Computed values

## CuInTeS (Cc)
HSE06 results
magnetic moment: 0.00 μB per formula unit

## Zr2TiVN4 (I4/mmm)
r²SCAN results
remark: not the ground state; doubtful
magnetic moment: 1.58 μB per formula unit

## K2CaNiF6 (P4/mmm)
PBE+U results
magnetic moment: 0.00 μB per formula unit

## NaLuGeO4 (Pnma)
r²SCAN results
magnetic moment: 0.00 μB per formula unit

## Ba2NiNbO6 (R-3m)
r2SCAN+U results
magnetic moment: 0.00 μB per formula unit

## KNaRuO4 (P21/m)
r²SCAN results
magnetic moment: 0.00 μB per formula unit

## KFe2As2 (I4/mmm)
PBE results
remark: other calculations of this phase find no net moment
magnetic moment: 1.58 μB per formula unit

## Sm2Ni2Si2Br (P-4m2)
r²SCAN results
remark: 4f moments left out
magnetic moment: 0.00 μB per formula unit

## K3Li2Th3P4 (P-3m1)
r2SCAN+rVV10 results
magnetic moment: 0.00 μB per formula unit

## Li2PbO2 (I4/mmm)
r²SCAN results
magnetic moment: 0.00 μB per formula unit

## Ca3Y(BO3)3 (Cm)
PBEsol results
magnetic moment: 0.00 μB per formula unit

## Al6ON5Cl (Cc)
r2SCAN+rVV10 results
magnetic moment: 0.00 μB per formula unit